FeNi4Zn3 [#123]; DFT-PBEsol; heat of formation -0.2 eV per atom
MgTe3Zn2 [#9]; r2SCAN+rVV10; Mg RMS displacement per axis at 298 K 0.133 angstrom; Zn RMS displacement per axis at 298 K 0.131 angstrom; Te RMS displacement per axis at 298 K 0.115 angstrom
GeNbTi [#139]; DFT-r2SCAN; imaginary dielectric function ε_2 (interband only) at 0.5 eV 58; imaginary dielectric function ε_2 (interband only) at 0.75 eV 51; imaginary dielectric function ε_2 (interband only) at 1 eV 40; imaginary dielectric function ε_2 (interband only) at 1.25 eV 32; imaginary dielectric function ε_2 (interband only) at 1.5 eV 32; imaginary dielectric function ε_2 (interband only) at 2 eV 20
CdF2O6S2 [#147]; r2SCAN+rVV10; theoretical smallest valence-to-conduction band separation at the same k-point 6.03 eV
Mg3PbSeTe3 [#25]; PBEsol+D3(BJ); conduction-band effective mass 0.48 m_e
PdSrTe [#194]; r2SCAN+rVV10; theoretical VBM–CBM gap 0.1 eV
ludwigite (BFeMg2O5); r2SCAN+U; maximum spin moment within an atomic sphere 3.98 μB; energy difference E_non-AM − E_AM between the most stable non-altermagnetic and altermagnetic orders -0.5 meV per magnetic atom
C5H10N2O8Zn [#2]; r2SCAN+rVV10; theoretical VBM–CBM gap 4.1 eV
Cs3GaO6Tl2 [#12], +1.5% biaxial strain in the (010) plane; DFT-HSE06 (remark: doubtful); directionally averaged hole effective mass (harmonic mean) 1.560 m_e
C16H28Cu4I4N4O2S2 [#2]; r2SCAN+rVV10; C44 5.5 GPa; C55 9.8 GPa; C66 5.4 GPa; C14 -1.0 GPa; C15 2.3 GPa; C16 0.3 GPa
AlC2GaMo4 [#187]; DFT-r2SCAN; ρλ along the worst axis 30.7 ×10⁻¹⁶ Ω m²
Au4SSe3Sn2Te2 [#1]; DFT-r2SCAN; lowest optical phonon frequency at Γ (imaginary shown as negative) 32.97 cm-1